{"formula": "AgLa2", "sg": "P4/mmm, tetragonal", "xc": "r2SCAN", "states at the Fermi level [per eV per atom]": 1.16}
{"formula": "Rh2MnAs", "sg": "Immm, orthorhombic", "xc": "r2SCAN", "states at the Fermi level [per eV per atom]": 0.33}
{"formula": "CaAu3AlSn", "sg": "C2/c", "xc": "r2SCAN", "states at the Fermi level [per eV per atom]": 0.29}
{"formula": "PaHCl2", "sg": "P6_3/mmc, hexagonal", "xc": "r²SCAN+rVV10", "states at the Fermi level [per eV per atom]": 0.037}
{"formula": "AlZr2Si2", "sg": "C2/c, monoclinic", "xc": "r2SCAN", "states at the Fermi level [per eV per atom]": 0.42}
{"formula": "Pd7CuAg4", "sg": "P-3m1", "xc": "r2SCAN", "states at the Fermi level [per eV per atom]": 0.72}
{"formula": "CuMg7", "sg": "P-6m2, hexagonal", "xc": "r2SCAN", "states at the Fermi level [per eV per atom]": 0.32}
{"formula": "Zn3Cu2Ce", "sg": "P6/mmm, hexagonal", "xc": "r2SCAN", "states at the Fermi level [per eV per atom]": 0.65}